{"compound": "monoclinic Bi4PtRh", "space_group": "P21/c", "method": "r2SCAN+rVV10", "distance to the convex hull [meV atom⁻¹]": 51, "cohesive energy [eV per atom]": 3.89, "total DOS at the Fermi energy [per eV per atom]": 0.65, "unrenormalised electronic heat capacity coefficient [mJ/(mol K²)]": 9.24, "density ρ [g/cm^3]": 12.63, "SOC-corrected formation energy [eV per atom]": -0.147}
{"compound": "orthorhombic Sn2AgBa", "space_group": "Cmcm", "method": "r²SCAN", "distance to the convex hull [meV atom⁻¹]": 3, "cohesive energy [eV per atom]": 3.39, "total DOS at the Fermi energy [per eV per atom]": 0.35, "unrenormalised electronic heat capacity coefficient [mJ/(mol K²)]": 3.28, "density ρ [g/cm^3]": 6.71, "SOC-corrected formation energy [eV per atom]": -0.530}
{"compound": "Y2Ni4AuAs3", "space_group": "P-4m2", "method": "r²SCAN", "distance to the convex hull [meV atom⁻¹]": 87, "cohesive energy [eV per atom]": 4.64, "total DOS at the Fermi energy [per eV per atom]": 0.55, "unrenormalised electronic heat capacity coefficient [mJ/(mol K²)]": 13.0, "density ρ [g/cm^3]": 8.57, "SOC-corrected formation energy [eV per atom]": -0.752}
{"compound": "tetragonal Ir4MnSc3", "space_group": "P4/mmm", "method": "r²SCAN", "distance to the convex hull [meV atom⁻¹]": 36, "cohesive energy [eV per atom]": 6.40, "total DOS at the Fermi energy [per eV per atom]": 0.33, "unrenormalised electronic heat capacity coefficient [mJ/(mol K²)]": 6.24, "density ρ [g/cm^3]": 12.47, "SOC-corrected formation energy [eV per atom]": -0.904}
{"compound": "orthorhombic In9Zn2Sr3", "space_group": "Immm", "method": "r²SCAN", "distance to the convex hull [meV atom⁻¹]": 53, "cohesive energy [eV per atom]": 2.52, "total DOS at the Fermi energy [per eV per atom]": 0.37, "unrenormalised electronic heat capacity coefficient [mJ/(mol K²)]": 12.2, "density ρ [g/cm^3]": 6.38}
{"compound": "CrRh2Ir", "space_group": "Ama2", "method": "r²SCAN", "distance to the convex hull [meV atom⁻¹]": 25, "cohesive energy [eV per atom]": 5.53, "total DOS at the Fermi energy [per eV per atom]": 0.92, "unrenormalised electronic heat capacity coefficient [mJ/(mol K²)]": 8.72, "density ρ [g/cm^3]": 13.77, "SOC-corrected formation energy [eV per atom]": -0.164}
{"compound": "tetragonal AgCeAsO", "space_group": "P4/nmm", "method": "r²SCAN", "distance to the convex hull [meV atom⁻¹]": 0.0, "cohesive energy [eV per atom]": 5.01, "total DOS at the Fermi energy [per eV per atom]": 0.22, "unrenormalised electronic heat capacity coefficient [mJ/(mol K²)]": 2.04, "density ρ [g/cm^3]": 7.90}
{"compound": "orthorhombic AmCe2N3", "space_group": "Immm", "method": "r²SCAN", "distance to the convex hull [meV atom⁻¹]": 5, "cohesive energy [eV per atom]": 5.66, "total DOS at the Fermi energy [per eV per atom]": 1.16, "unrenormalised electronic heat capacity coefficient [mJ/(mol K²)]": 16.38, "density ρ [g/cm^3]": 9.71, "SOC-corrected formation energy [eV per atom]": -1.596}